Computed values

r²SCAN predicts that CsTaWO6 (R3m) has a ρ_calc of 7.54 g/cm3, an energy above the convex hull of competing phases of 301 meV/atom and a cohesive energy of 6.16 eV per atom.

r2SCAN+rVV10 predicts that Pt2H (P-6m2) has a ρ_calc of 17.78 g/cm3, an energy above the convex hull of competing phases of 35 meV/atom, a cohesive energy of 4.83 eV per atom and an electronic density of states at the Fermi level N(EF) of 0.57 per eV per atom.

r²SCAN predicts that Cs2UOCl4 (P4/mmm) has a ρ_calc of 3.89 g/cm3 and a cohesive energy of 4.41 eV per atom.

r²SCAN gives La2MgTl (Fm-3m) a ρ_calc of 6.70 g/cm3, a cohesive energy of 3.26 eV per atom and an electronic density of states at the Fermi level N(EF) of 0.991 per eV per atom.

PBE predicts that NaW2CN2 (P63/mmc) has a ρ_calc of 10.89 g/cm3, an energy above the convex hull of competing phases of 27 meV/atom, a cohesive energy of 6.37 eV per atom and an electronic density of states at the Fermi level N(EF) of 0.42 per eV per atom.

r²SCAN predicts that KSb(PO4)2 (R-3) has a ρ_calc of 3.47 g/cm3, an energy above the convex hull of competing phases of -22 meV/atom and a cohesive energy of 4.92 eV per atom.

r2SCAN+rVV10 gives RbGaRh2Se6 (C2/m) a ρ_calc of 5.06 g/cm3, a cohesive energy of 3.77 eV per atom and an electronic density of states at the Fermi level N(EF) of 0.514 per eV per atom.

r²SCAN predicts that double perovskite Ba2LuIrO6 has a ρ_calc of 8.62 g/cm3, an energy above the convex hull of competing phases of -32 meV/atom, a cohesive energy of 5.89 eV per atom and an electronic density of states at the Fermi level N(EF) of 0.30 per eV per atom.